Computed values

AlCuI4 [No. 215] by r²SCAN+rVV10 -> principal EFG component Vzz at I 64.79 10²¹ V/m², ηQ(I) 0.00, highest pure quadrupole resonance frequency of iodine-127 323.3 MHz